{"compound": "TmNiBeB", "space_group": "No. 19", "method": "GGA-PBE", "conventional cell volume [Å³]": 196.8, "number of formula units Z": 4}
{"compound": "ZrO2", "space_group": "No. 12", "method": "GGA-PBEsol", "unit-cell volume [Å³]": 265.0, "number of formula units Z": 6}